* ordered Sr0.5Ca0.5F (space group No. 166): r2SCAN Sr c-axis RMS displacement at 298 K 0.119 Å, 298 K rms displacement ⟨u_⊥c²⟩^(1/2) of strontium atoms 0.095 Å, Ca c-axis RMS displacement at 298 K 0.094 Å, 298 K rms displacement ⟨u_⊥c²⟩^(1/2) of calcium atoms 0.119 Å, F c-axis RMS displacement at 298 K 0.106 Å, 298 K rms displacement ⟨u_⊥c²⟩^(1/2) of fluorine atoms 0.118 Å
* Y2Sc2Si2O (space group No. 139): r2SCAN electric field gradient V_zz at Y 1.03 ×10²¹ V/m², asymmetry parameter η of the Y EFG tensor 0.00, electric field gradient V_zz at Sc -3.67 ×10²¹ V/m², asymmetry parameter η of the Sc EFG tensor 0.18, magnitude of C_Q(Sc) 19.5 MHz, highest zero-field quadrupole resonance frequency of the Sc nuclei 4.17 MHz
* stannite CZTSe: optB88-vdW theoretical largest spacing between adjacent energy levels near the Fermi level 0.333 eV, theoretical HOMO-LUMO gap 0.000 eV; vs experimental value: Cu2ZnSnSe4 (I-4): band gap = 1.0 eV (direct)
* Pt5Zn6 (space group No. 71): r2SCAN small-sphere absorption in water over the 400–700 nm range 21 μm²/μm³, small-sphere absorption in water over the 700–1350 nm range 4.3 μm²/μm³
* ZnSb2Te (space group No. 160): r2SCAN+D3(BJ) cell parameter a 4.238 Å, c-axis lattice parameter 23.95 Å, D_calc 5.837 g/cc, ⟨d_NN⟩ 2.697 Å
* Y2Ir4GaSn3 (space group No. 115): r2SCAN (remark: metallic, and in good metals electrons carry most of the heat) longitudinal speed of sound 3.87 km/s, minimum lattice contribution to the thermal conductivity 0.47 W/(m K)
* Rh8Zn (space group I4/mmm): r2SCAN with spin–orbit coupling MAE density 2.14 MJ/m³, magnetic anisotropy energy (MAE) 0.21 meV per magnetic atom, μ₀H_K 16 T, hardness parameter κ 5.02, upper bound on (BH)_max 21 kJ/m³, net spin magnetization 0.33 T
* Ca2PdAuP2 (space group No. 187): r2SCAN imaginary part of the dielectric constant due to interband transitions at 3 eV 8.3, imaginary part of the dielectric constant due to interband transitions at 5 eV 8.2